Simulation summary

1. Ba$_{3}$O$_{2}$(AsO$_{4}$) (space group Cmc2$_{1}$): r2SCAN shifted to the HSE06 gap n (E ∥ a, λ = 589 nm) 1.80, n$_{b}$(589 nm) 1.78, n$_{c}$(589 nm) 0.78
2. Ca3Al2(SeO3)6 (space group R-3c): r2SCAN shifted to the HSE06 gap refractive index at 589 nm (E ⊥ c) 1.91, n$_{c}$(589 nm) 1.77
3. LiRhSnO4 (space group Imma): r2SCAN shifted to the HSE06 gap n (E ∥ a, λ = 589 nm) 2.19, n$_{b}$(589 nm) 2.09, n$_{c}$(589 nm) 2.10
4. C$_{18}$H$_{24}$CuN$_{6}$O$_{6}$ (space group P-1): r2SCAN+rVV10 shifted to the HSE06 gap 589 nm refractive index along an indicatrix axis inclined at 36° to b 1.60, real part of the refractive index at 589 nm with the electric field 44° off the a axis 1.78, refractive index at 589 nm at 53° to the c axis 1.85
5. defect chalcopyrite HgGa$_{2}$Te$_{4}$: r2SCAN shifted to the HSE06 gap+SOC refractive index at 589 nm (E ⊥ c) 3.87, n$_{c}$(589 nm) 3.96
6. LiYI$_{4}$ (space group C2/m): r2SCAN shifted to the HSE06 gap+SOC n (E ∥ a, λ = 589 nm) 2.11, n$_{b}$(589 nm) 2.15, refractive index at 589 nm normal to the ab plane 2.20
7. SrAg$_{2}$Te$_{2}$ (space group P-3m1): r2SCAN+rVV10 shifted to the HSE06 gap refractive index at 589 nm (E ⊥ c) 3.12, n$_{c}$(589 nm) 3.19
8. Ba4Ti3O10 (space group Fmm2): r2SCAN shifted to the HSE06 gap n (E ∥ a, λ = 589 nm) 2.23, n$_{b}$(589 nm) 2.27, n$_{c}$(589 nm) 2.19
9. Zn$_{3}$BeSe$_{4}$ (space group I-42m): r2SCAN shifted to the HSE06 gap refractive index at 589 nm (E ⊥ c) 2.57, n$_{c}$(589 nm) 2.56
10. RbKUBr6 (space group P-31c): r2SCAN+U shifted to the HSE06 gap refractive index at 589 nm (E ⊥ c) 1.70, n$_{c}$(589 nm) 1.69
11. Mn$_{2}$GeSe$_{4}$ (space group I-42m): r2SCAN+rVV10 shifted to the HSE06 gap refractive index at 589 nm (E ⊥ c) 2.79, n$_{c}$(589 nm) 2.77
12. Cs2InSb (space group Amm2): r2SCAN+rVV10 shifted to the HSE06 gap n (E ∥ a, λ = 589 nm) 4.04, n$_{b}$(589 nm) 2.27, n$_{c}$(589 nm) 3.00
13. SnClF$_{3}$ (space group R-3): r2SCAN+rVV10 shifted to the HSE06 gap refractive index at 589 nm (E ⊥ c) 1.54, n$_{c}$(589 nm) 1.72
14. Li$_{2}$NdDyO$_{2}$Se$_{2}$ (space group P4mm): r2SCAN shifted to the HSE06 gap refractive index at 589 nm (E ⊥ c) 2.37, n$_{c}$(589 nm) 2.27
15. CsNpTe$_{2}$ (space group R-3m): r2SCAN+rVV10 shifted to the HSE06 gap refractive index at 589 nm (E ⊥ c) 3.22, n$_{c}$(589 nm) 2.54
16. Cu$_{3}$NbTeSe$_{3}$ (space group R3m): r2SCAN shifted to the HSE06 gap refractive index at 589 nm (E ⊥ c) 3.13, n$_{c}$(589 nm) 3.24